Simulation summary

crystal; symmetry; case; theory; remark; result
Ge3O4; P42/mbc; vacancy on the oxygen sublattice (V_O), site 8g at 0.33 0.83 0.25; r²SCAN with HSE06 band edges; further charges may be stable; emission width at 300 K (electron capture at charge +1) 0.58 eV
CdPSeS2; C2/m; -; HSE06+D3; -; lowest optical phonon at the zone centre (negative if imaginary) 21.41 cm⁻¹
NbLa3S5; Amm2; -; r²SCAN+rVV10; -; volume 23 Å³/atom
monoclinic ZrO2; P21/c; N on O's site next to Ta on Zr's site; PBE0; N_O–Ta_Zr(+6) may not be converged; transition level above valence band (+6/+5) 0.83 eV